First-principles data

| Crystal | Space group | Functional | Result |
|---|---|---|---|
| CsAuTe | Pmma | r2SCAN+rVV10 | rms displacement along one axis at 298 K (Cs) 0.176 Å; rms displacement along one axis at 298 K (Au) 0.163 Å; rms displacement along one axis at 298 K (Te) 0.160 Å |
| Ag₂HgGeS₄ | I4̄2m | r²SCAN | rms displacement along one axis at 298 K (Ag) 0.206 Å; rms displacement along one axis at 298 K (Hg) 0.180 Å; rms displacement along one axis at 298 K (Ge) 0.104 Å; rms displacement along one axis at 298 K (S) 0.136 Å |
| eta-Nb₃Fe₃N | Fd3̄m | r²SCAN | rms displacement along one axis at 298 K (Nb) 0.061 Å; rms displacement along one axis at 298 K (Fe) 0.063 Å; rms displacement along one axis at 298 K (N) 0.062 Å |
| LaNiSb | F4̄3m | r²SCAN | rms displacement along one axis at 298 K (La) 0.081 Å; rms displacement along one axis at 298 K (Ni) 0.129 Å; rms displacement along one axis at 298 K (Sb) 0.084 Å |
| MgZn2-type ScRu₂ | - | r²SCAN | rms displacement along one axis at 298 K (Sc) 0.084 Å; rms displacement along one axis at 298 K (Ru) 0.073 Å |
| MgSiTeO₆ | P3̄1c | r²SCAN | rms displacement along one axis at 298 K (Mg) 0.076 Å; rms displacement along one axis at 298 K (Si) 0.058 Å; rms displacement along one axis at 298 K (Te) 0.052 Å; rms displacement along one axis at 298 K (O) 0.067 Å |
| La₂ScVS₆ | P2₁/c | r²SCAN | rms displacement along one axis at 298 K (La) 0.096 Å; rms displacement along one axis at 298 K (Sc) 0.086 Å; rms displacement along one axis at 298 K (V) 0.083 Å; rms displacement along one axis at 298 K (S) 0.094 Å |
| MnSn(BO3)2 | R-3 | r2SCAN+U | rms displacement along one axis at 298 K (Mn) 0.076 Å; rms displacement along one axis at 298 K (Sn) 0.059 Å; rms displacement along one axis at 298 K (B) 0.069 Å; rms displacement along one axis at 298 K (O) 0.077 Å |